Within GGA-PBEsol, cubic TiSrO3 in Pm-3m (+1.5% shear, axes [001] and [110]) is found to have an optical absorption threshold at 10 per micron of 2.603 eV, a reflectivity R(λ = 589 nm) of 23.91 %, a real refractive index (589 nm) of 2.913, an extinction coefficient at 589 nm of 0.025, a real refractive index (193 nm) of 1.933 and an extinction coefficient at 193 nm of 0.750. In the lab, unstrained TiSrO3 (cubic perovskite, Pm-3m) shows a refractive index of 2.38 (single crystal, n0).

monoclinic Co-Pt-Cu compound CoPtCu10 in C2/m (external pressure of 6 GPa) was studied in EAM (force field), where its volume per atom equals 11.2 A^3/atom.

orthorhombic RbCsAsP2 in Fmmm was studied in r²SCAN+rVV10 shifted to the HSE06 gap, where its long-wavelength limit of the optical refractive index n∞ equals 2.55, its optical permittivity ε_opt equals 6.52, its real refractive index (589 nm) equals 2.97, its static electronic birefringence equals 0.709, its birefringence (λ = 589 nm) equals 2.266 and its direct optical absorption onset E_onset at 1 μm⁻¹ equals 1.59 eV.

monoclinic tantalum niobium oxide Ta2NbO8 in C2 was studied in r²SCAN, where its D_calc equals 6.61 g cm⁻³, its decomposition energy ΔEd (compound minus competing phases) equals 47 meV per atom and its cohesive energy equals 6.94 eV per atom.

CB electrons in trigonal Er2O2CN2 in P-3m1 was studied in HSE, where its S (600 K, doping 1e+18 cm⁻³) equals -544 μV K⁻¹, its S (600 K, doping 1e+19 cm⁻³) equals -348 μV K⁻¹, its S (600 K, doping 1e+20 cm⁻³) equals -166 μV K⁻¹ and its S (600 K, doping 1e+21 cm⁻³) equals -51 μV K⁻¹.

orthorhombic ordered Ta0.25Nb0.75W in Pmmm was studied in r²SCAN, where its DOS at EF equals 0.69 per eV per atom.

La3PtSb in Pnma was studied in r²SCAN+rVV10, where its ρλ figure of merit along the worst transport axis equals 64.5 ×10⁻¹⁶ Ω m².

hexagonal sodium iodide NaI in P63/mmc was studied in r²SCAN, where its D_calc equals 3.69 g cm⁻³, its decomposition energy ΔEd (compound minus competing phases) equals 13 meV per atom and its cohesive energy equals 2.64 eV per atom. Measurements on NaI (Fm-3m) find a density of 3.67 g/cm³ and a cohesive energy of 518 kJ/mol, or 2.68 eV per atom (heats of formation).

Within r²SCAN, RbMn(CN)3 in P21/c is found to have an electron DOS effective mass of 1.9 m0, a NC (300 K) of 6.7e+19 per cm³, a spacing of the two lowest conduction bands in the spin channel of the CBM of 0.00 eV, an energy separation to the opposite-spin conduction band minimum of 2.25 eV, a mh of 2.7 m0 and a hole DOS effective mass of 1.6 m0.

Within HSE06, with r²SCAN's spin-orbit correction and a shift set by hand, tetragonal In2CdGeN4 in I-42m (wavelength: 850, thickness: 600, diameter: 5, bias: 1.2, gap: HSE06, bands: hse06, shift: 0.15) (remark: with an input set by hand) is found to have a calculated bandgap of the photodiode absorber of 1.31 eV.

cubic barium strontium bismuth oxide Ba4SrBi3O12 in Im-3m was studied in r²SCAN, where its D_calc equals 7.27 g cm⁻³, its decomposition energy ΔEd (compound minus competing phases) equals 35 meV per atom, its cohesive energy equals 4.66 eV per atom and its density of states at the Fermi level equals 0.14 per eV per atom.

tetragonal W-Fe compound W2Fe in I4/mcm was studied in r²SCAN, where its ρλ figure of merit along the worst transport axis equals 15.8 ×10⁻¹⁶ Ω m².

Within r²SCAN+rVV10 shifted to the HSE06 gap, orthorhombic rubidium iron sulfide Rb3Fe2S4 in Pnma is found to have a calculated onset–gap separation (E_onset − E_gap) of 0.03 eV, a direct optical absorption onset E_onset at 10 μm⁻¹ of 2.57 eV, a direct-transition absorption coefficient α(589 nm) of 0.00 per μm and a photovoltaic efficiency limit of a 0.5 μm film from direct optical transitions of 10.0 %.

Within r²SCAN, cubic Sc-Hf-Rh compound ScHfRh2 in Fm-3m is found to have a Bader partial charge averaged over Sc sites of 1.59 e, a Bader partial charge averaged over Hf sites of 1.61 e and a Bader partial charge averaged over Rh sites of -1.60 e.

rhombohedral Ba-Au-Zn compound Ba2AuZn in R3m was studied in r²SCAN+rVV10, where its Ba 5p orbital occupancy per atom equals 6.0, its occupied Ba 5p band center relative to the Fermi level equals -14.36 eV, its Au 5d orbital occupancy per atom equals 9.8, its occupied Au 5d band center relative to the Fermi level equals -4.77 eV, its Zn 3d orbital occupancy per atom equals 10 and its occupied Zn 3d band center relative to the Fermi level equals -7.50 eV.

glassy Ir5W28Zr67 was studied in r²SCAN (remark: a learned potential made the glass; some cells are partly ordered; this method failed its lab check), where its sum of electronic and vibrational thermal conductivities at room temperature equals 5.39 W/(m K), its electronic contribution to the thermal conductivity at room temperature equals 4.85 W/(m K) and its phononic thermal conductivity kph at room temperature equals 0.54 W/(m K).

Within r²SCAN, the (010) facet of orthorhombic LiIO3 in Pna21 (outermost layer O, subsurface O) is found to have an outward displacement of the outermost O atoms relative to the slab centre of -0.51 Å.

A neutral Ti-on-Ru antisite (next to 2 Al and 6 Ti) in Ti2Ru3RhAl2 in Pmm2 (32-atom cell, from the pure elements) was studied in SevenNet-l3i5 (machine-learned potential), where its E_f equals 1.27 eV.

Within r²SCAN, orthorhombic W-Ir-Zn compound WIr2Zn2 in Cmmm (remark: elastically unstable) is found to have a stiffness matrix element C44 of -55.0 GPa, a stiffness matrix element C55 of 93.9 GPa and a stiffness matrix element C66 of 109 GPa.

Within GGA-PBEsol, trigonal lanthanum yttrium oxide La5YO9 in P3m1 (remark: doubtful) is found to have a hole effective mass (harmonic mean over directions) of 5.553 m0.

Within r²SCAN, CsLa2Te3 in P-3m1 is found to have a formation energy per atom of -1.78 eV per atom.

Within r²SCAN+rVV10 with HSE06 band edges, cubic GaAs(111)B/orthorhombic PbBr2(001) is found to have a valence-band edge of GaAs above that of PbBr2 of 2.07 eV.

tetragonal Rb2AsCl5 in I4mm was studied in r²SCAN+rVV10, where its electron DOS effective mass equals 2.8 m0, its NC (300 K) equals 1.2e+20 per cm³, its ΔE to next CB equals 0.58 eV, its mh equals 2.3 m0, its hole DOS effective mass equals 5.9 m0 and its valence band effective density of states Nv at room temperature equals 3.6e+20 per cm³.

Within r²SCAN, orthorhombic calcium platinum germanide Ca2PtGe in Amm2 is found to have a dip position in the reflection spectrum of 420 nm and a reflectance at the dip of 35 %.